DFT results

1. CaSeO4 (calcium selenate) (C2/c): r²SCAN unit-cell volume 264.0 Å³, number of formula units Z 4
2. O6 Si2 Sn1 (C222): rigid-ion Morse (force field) unit-cell volume (Z = 2) 302.5 Å³
3. Hf2CSb (P63/mmc): BLYP unit-cell volume (Z = 2) 146.4 Å³
4. As2O3 (P-3m1): PET-MAD-S 1.6 (machine-learned potential) unit-cell volume 57.80 Å³, number of atoms in the cell 5